Computed values

Task: estimate the DFT (r2SCAN) result for CePt₂In (P6₃/mmc).
Answer: states at the Fermi level per eV per atom of its element (Ce 5d) 0.55, states at the Fermi level per eV per atom of its element (Ce 4f) 2.61, states at the Fermi level per eV per atom of its element (Pt 5d) 0.22, states at the Fermi level per eV per atom of its element (In 5s) 0.050 and states at the Fermi level per eV per atom of its element (In 5p) 0.62

Task: estimate the r2SCAN+rVV10 result for Rb₂NaSbCl₆ (Fm3̄m).
Answer: highest NQR line (Cl) 9.28 MHz

Q: What does DFT (r2SCAN) give for SnSiGe₅C (Pm)?
A: The mean distance from Si to its nearest neighbour is 2.365 Å and the mean distance from Ge to its nearest neighbour is 2.205 Å.

Q: What does DFT-LDA give for MoP (P6₃/mmc) (-1% biaxial strain in the (0001) plane)?
A: The lowest optical phonon at the zone centre (negative if imaginary) is 180.5 cm⁻¹.